When orthorhombic CaGeLaSn (space group Amm2) is calculated with r²SCAN+SOC, the unit cell volume (Z = 2) is 229.0 Å³.